Calculated properties

Cs2Nb4O11 (Imma, #74) by HSE -> calculated bandgap energy 4.58 eV [measured: Cs2Nb4O11 (pyrochlore-like): band gap 3.7 eV]
amorphous (Al2O3)0.368(HfO2)0.529(Ta2O5)0.103 by r²SCAN (remark: a learned potential made the glass) -> dielectric constant κ (static) 13.3
Bi2RhSr (P4/nmm, #129) by r²SCAN+rVV10 -> average Sr Bader charge 1.37 e, average Rh Bader charge -0.63 e, average Bi Bader charge -0.37 e
CaMg6Sc (P4/mmm, #123) by r²SCAN -> volume 24.9 A^3/atom
CuInHfSe3 (P21/m) by r²SCAN -> shear modulus of elasticity 16.1 GPa, Young's modulus 42.1 GPa, Poisson's ratio 0.31, crystallographic density Dx 6.76 g/cm3, bulk modulus (K) 34.0 GPa, universal anisotropic index 3.8
ClNdO (P4/nmm, #129), O_i by r²SCAN with HSE06 band edges -> emission linewidth at 300 K for hole capture by the -1 charge state 0.78 eV
L21 AlCo2Zr by r²SCAN -> magnetic moment per atom 0.25 μB/atom [measured: saturation moment per atom 0.15 μB (L2_1)]
EuCuGa3 (I4mm), (100) surface, 8.4 Å film by HISS (remark: not the ground state) -> largest atomic spin magnetic moment 7.012 μB